Simulation summary

r2SCAN shifted to the HSE06 gap predicts that SrY2Si3O10 (space group P21/m, no. 11) has a refractive index nb at 589 nm of 1.70, a refractive index for 589 nm light polarised at an angle of 50° to the a-axis of 1.72 and a RI at 589 nm (34° from the c axis) of 1.72. r2SCAN+rVV10 shifted to the HSE06 gap gives Ba8Bi4OF2 (space group I4/mmm, no. 139) a refractive index at 589 nm (E ⊥ c) of 3.32 and an index of refraction along c at a wavelength of 589 nm of 3.36. r2SCAN shifted to the HSE06 gap gives La2GdAuO6 (space group P-1, no. 2) a refractive index for 589 nm light polarised at an angle of 36° to the a-axis of 2.03, a RI at 589 nm (37° from the c axis) of 2.22 and a principal refractive index at 589 nm (34° from b) of 2.28. r2SCAN shifted to the HSE06 gap gives Mg9Ge5 (space group R-3, no. 148) a refractive index at 589 nm (E ⊥ c) of 5.59 and an index of refraction along c at a wavelength of 589 nm of 5.43. r2SCAN+rVV10 shifted to the HSE06 gap gives Cs5TaO4Cl2 (space group Amm2) an index of refraction for a-polarized light (589 nm) of 1.71, a refractive index nb at 589 nm of 1.70 and an index of refraction along c at a wavelength of 589 nm of 1.71. r2SCAN+rVV10 shifted to the HSE06 gap gives Tl2InPuBr8 (space group P2/m, no. 10) a refractive index for 589 nm light polarised at an angle of 39° to the a-axis of 1.90, a refractive index nb at 589 nm of 1.97 and a RI at 589 nm (39° from the c axis) of 2.05. r2SCAN+U shifted to the HSE06 gap predicts that SrCrF4 (space group C2/c, no. 15) has a refractive index at 589 nm for light polarized nearly perpendicular to the ab plane of 1.50, a refractive index nb at 589 nm of 1.50 and a refractive index for 589 nm light polarised at an angle of 6° to the a-axis of 1.51. r2SCAN shifted to the HSE06 gap gives Ba2WO5 (space group Pnma) an index of refraction for a-polarized light (589 nm) of 2.10, a refractive index nb at 589 nm of 2.14 and an index of refraction along c at a wavelength of 589 nm of 2.13. r2SCAN shifted to the HSE06 gap gives PuSbO5 (space group C2/c) a RI (λ = 589 nm, close to the ac-plane normal) of 1.99, a RI at 589 nm (3° from the c axis) of 2.03 and an index of refraction for 589 nm light polarized perpendicular to the bc-plane of 2.38. r2SCAN shifted to the HSE06 gap predicts that Na4Ce3PuS8 (space group R-3m) has a refractive index at 589 nm (E ⊥ c) of 2.19 and an index of refraction along c at a wavelength of 589 nm of 2.02. r2SCAN shifted to the HSE06 gap predicts that Rb2CuF5 (space group P4/mmm, no. 123) has a refractive index at 589 nm (E ⊥ c) of 1.52 and an index of refraction along c at a wavelength of 589 nm of 1.67. r2SCAN shifted to the HSE06 gap gives Y2GeWO8 (space group I-4, no. 82) a refractive index at 589 nm (E ⊥ c) of 2.09 and an index of refraction along c at a wavelength of 589 nm of 2.00. r2SCAN+rVV10 shifted to the HSE06 gap gives C3H4N4Na2O7 (space group C2/c, no. 15) a refractive index nb at 589 nm of 1.59, an index of refraction along c at a wavelength of 589 nm of 1.95 and an index of refraction for 589 nm light polarized perpendicular to the bc-plane of 2.48. r2SCAN+U shifted to the HSE06 gap gives Na3LiMo2O6 (space group P-1, no. 2) a RI at 589 nm (43° from the c axis) of 1.97, a RI at 589 nm (53° from the c axis) of 2.22 and a refractive index for 589 nm light polarised at an angle of 30° to the a-axis of 2.37. r2SCAN+U+rVV10 shifted to the HSE06 gap gives K3Mn2GeCl9 (space group P-3m1, no. 164) a refractive index at 589 nm (E ⊥ c) of 1.91 and an index of refraction along c at a wavelength of 589 nm of 1.90. r2SCAN shifted to the HSE06 gap gives Cs3NaPu2O9 (space group P-3m1, no. 164) a refractive index at 589 nm (E ⊥ c) of 2.38 and an index of refraction along c at a wavelength of 589 nm of 2.37.